DFT results

Q: What does DFT (PBEsol) give for Hf4CN (I-4m2)?
A: The unit-cell volume is 188.6 Å³ and the number of formula units Z is 2.

Task: estimate the MACE-MPA-0 (machine-learned potential) result for Co3NiAl4 (Im-3m).
Answer: cell volume 187.0 Å³ and number of atoms in the cell 16

Task: estimate the HSE06 hybrid DFT result for ZrTi3O8 (C222).
Answer: conventional cell volume (24 atoms) 288.5 Å³

Q: What does MS2 give for Sr2SnPbH12 (R-3)?
A: The cell volume V (hexagonal axes) is 553.4 Å³ and the number of atoms in the cell is 48.

Q: What does r2SCAN+U give for AgNi2O4 (R-3m)?
A: The cell volume (hexagonal axes) is 453.2 Å³, the number of atoms in the cell is 42 and the volume per atom is 10.79 Å³.

Task: estimate the PBE+D3 result for CdBiO2Cl (P21/m).
Answer: volume of the conventional unit cell 198.3 Å³, number of formula units Z 2 and volume per atom 19.83 Å³

Q: What does r2SCAN+D3(BJ) give for In6Se5S (Cm)?
A: The cell volume (24 atoms) is 697.4 Å³.

Task: estimate the DFT (PBEsol) result for Pt2Ru2GeSi3 (Pm).
Answer: unit-cell volume 115.5 Å³ and number of formula units Z 1

Q: What does r2SCAN+rVV10 give for C10H8I3N2Sb (P-1)?
A: The cell volume is 721.9 Å³, the number of formula units Z is 2 and the volume per atom is 15.04 Å³.

Task: estimate the MACE-MPA-0 (machine-learned potential) result for ordered Mg1.5Cd0.5Sc3Ag (I4mm).
Answer: volume of the conventional unit cell 527.7 Å³ and number of atoms in the cell 24

Q: What does r2SCAN meta-GGA give for Gd2TaO5 (Pnma)?
A: The conventional cell volume is 452.2 Å³ and the number of atoms in the cell is 32.

Task: estimate the DFT (PBEsol) result for Co2Pd3Si10 (I4/mmm).
Answer: cell volume V (30 atoms) 429.6 Å³